First-principles data

r²SCAN+rVV10 predicts that C5H6ClN3O3 (P2_1/c) has a H–N nearest-neighbor distance of 1.02 Å, a C–H nearest-neighbor distance of 1.08 Å, an O–N nearest-neighbor distance of 1.25 Å, a C–N nearest-neighbor distance of 1.33 Å, a dNN(C–C) of 1.37 Å and a C–Cl nearest-neighbor distance of 1.73 Å.